First-principles data

crystal	space group	functional	unit cell volume [Å³]	number of formula units Z
NbAl	C2/m	PBE	137.5	4